Calculated properties

compound & space group & method & result \\
\hline
Mn$_{13}$Si$_{3}$ & P4mm, No. 99 & r2SCAN & cell volume V (Z = 1) 200.6 Å³ \\
CdFe2O4 & I41/amd & PBEsol & unit cell volume (28 atoms) 324.2 Å³; volume per atom 11.58 Å³ \\